Compound; Symmetry; Method; Remark; Result
Li4ZrTiO6; P2/c; DFT-r2SCAN; -; "cell volume (24 atoms) 224.2 Å³; volume per atom 9.340 Å³"
Hg3CdS4; I-42m; r²SCAN+rVV10; -; cell volume (16 atoms) 407.2 Å³
TaNbC2; P-6m2; DFT-r2SCAN; -; cell volume (4 atoms) 52.18 Å³
tetragonal yttrium dicarbide; -; HSE03; -; cell volume (6 atoms) 82.99 Å³
Na2W2O7; Cmce; r²SCAN+D3; -; "cell volume 1241 Å³; number of atoms in the cell 88"
Hf4C3O; Cmmm, orthorhombic; DFT-PBEsol; -; cell volume (Z = 2) 192.4 Å³
BaAuGe; P63/mmc, hexagonal; DFT-PBE; -; "cell volume (Z = 2) 172.7 Å³; volume per atom 28.78 Å³"
RbKSb2O6; P4/mmm, tetragonal; MACE-MPA-0 (machine-learned potential); -; "cell volume 133.6 Å³; number of atoms in the cell 10"
Ni2Mn3O8; Cmce, orthorhombic; PBE+U; -; "cell volume 559.5 Å³; number of formula units Z 4; volume per atom 10.76 Å³"
cubic thallium cadmium sulfate; -; MS2; -; "cell volume 1124 Å³; number of formula units Z 4"
ThHfO4; P2/c, monoclinic; r²SCAN+rVV10; -; "cell volume 161.3 Å³; number of formula units Z 2; volume per atom 13.44 Å³"
PdPtSn2S8; P-1, triclinic; PET-MAD-S 1.6+D3(BJ) (machine-learned potential); -; cell volume (Z = 1) 248.6 Å³
InGaMgO4; R3m, rhombohedral; optB88-vdW; -; "cell volume (hexagonal axes, Z = 3) 256.0 Å³; volume per atom 12.19 Å³"
SrCuAs; P4/nmm; DFT-r2SCAN; -; cell volume (Z = 2) 131.7 Å³
C14H8I2N4; P21/c, monoclinic; r²SCAN+rVV10; -; "cell volume 752.1 Å³; number of atoms in the cell 56"
Ga2Al3As3Sb2; R3m, rhombohedral; SevenNet-l3i5 (machine-learned potential); -; "cell volume (hexagonal axes) 790.2 Å³; number of formula units Z 3"
NbVMn2; Fm-3m; DFT-r2SCAN; -; cell volume (Z = 4) 228.8 Å³
SbGaNAs; Pmm2, orthorhombic; MACE-MPA-0 (machine-learned potential); doubtful: it relaxed to a cell whose proportions differ from the given one's by over 8%; "cell volume 80.41 Å³; number of atoms in the cell 4"
Cs2CdSiO4; I-4; DFT-r2SCAN; -; "cell volume 298.1 Å³; number of formula units Z 2"
MgSc2C; R-3m, rhombohedral; MACE-MPA-0 (machine-learned potential); -; cell volume (hexagonal axes, Z = 3) 226.8 Å³
LiV2O4; Fd-3m, cubic; CHGNet 0.3.0 (machine-learned potential); -; "cell volume 600.2 Å³; number of formula units Z 8; volume per atom 10.72 Å³"
BaSrMg5Au5; Pmmm, orthorhombic; PET-OMat-S (machine-learned potential); -; cell volume (Z = 1) 285.1 Å³
SnSeS; P21/c, monoclinic; r²SCAN+rVV10; -; "cell volume 351.7 Å³; number of formula units Z 4"
InAsTe3; R3m, rhombohedral; r²SCAN+rVV10; -; "cell volume (hexagonal axes) 445.8 Å³; number of atoms in the cell 15; volume per atom 29.72 Å³"
SnAl2GeO6; R3, rhombohedral; DFT-PBEsol; -; "cell volume (hexagonal axes) 307.4 Å³; number of formula units Z 3; volume per atom 10.25 Å³"
TlRbNiF4; I4mm, tetragonal; PET-OMat-S (machine-learned potential); -; cell volume (Z = 2) 241.1 Å³
PbThO4; P21, monoclinic; HSE06+D3; -; "cell volume 666.2 Å³; number of formula units Z 8; volume per atom 13.88 Å³"
wurtzite zinc telluride; P63mc, hexagonal; DFT-r2SCAN; -; "cell volume 113.3 Å³; number of atoms in the cell 4"
arsenic nitride; Cmc21, orthorhombic; rev-vdW-DF2; -; "cell volume 118.9 Å³; number of atoms in the cell 8"
Y2ZnGa2O7; P63mc, hexagonal; DFT-r2SCAN; -; "cell volume 295.9 Å³; number of atoms in the cell 24"
SrMgGe4; P6/mmm; vdW-DF-cx; -; "cell volume 133.1 Å³; number of atoms in the cell 6; volume per atom 22.18 Å³"
Ti3PO2; P-3m1, trigonal; DFT-r2SCAN; -; "cell volume 69.90 Å³; number of atoms in the cell 6; volume per atom 11.65 Å³"